DFT results

Task: estimate the r²SCAN result for Ag2CdSiS3Te (Cm).
Answer: unit cell volume (16 atoms) 386.8 Å³

Task: estimate the r²SCAN result for KNa4I5 (I4/mmm).
Answer: unit cell volume 719.8 Å³ and number of atoms in the cell 20

Q: What does PBEsol give for CuNiCoZr (Pmmm)?
A: The unit cell volume (Z = 1) is 51.30 Å³.

Q: What does PET-MAD-S 1.6 (machine-learned potential) give for NiAs-type CuSn?
A: The unit cell volume is 74.74 Å³, the number of atoms in the cell is 4 and the volume per atom is 18.68 Å³.

Task: estimate the r²SCAN result for In₂La₃Ge (P3̄m1).
Answer: unit cell volume 175.0 Å³, number of atoms in the cell 6 and volume per atom 29.16 Å³

Q: What does r2SCAN+rVV10 give for SnMnBi₂S₆ (C2/m)?
A: The unit cell volume is 3255 Å³ and the number of formula units Z is 14.

Task: estimate the LDA result for AtIBr₂ (Cmc2₁).
Answer: unit cell volume (16 atoms) 590.3 Å³

Task: estimate the TPSS result for InCdNb₆ (Pm3̄).
Answer: unit cell volume (8 atoms) 149.1 Å³

Q: What does rev-vdW-DF2 give for CsRb2LaI6 (R3)?
A: The unit cell volume (hexagonal axes, Z = 3) is 1636 Å³.

Task: estimate the PBEsol result for CSi₃ (P3m1).
Answer: unit cell volume (Z = 1) 58.00 Å³ and volume per atom 14.50 Å³

Q: What does LDA give for K₂RbCsI₄ (P2/m)?
A: The unit cell volume (8 atoms) is 352.7 Å³.

Q: What does r²SCAN give for NiPt3 (R-3m)?
A: The unit cell volume (hexagonal axes) is 346.1 Å³ and the number of atoms in the cell is 24.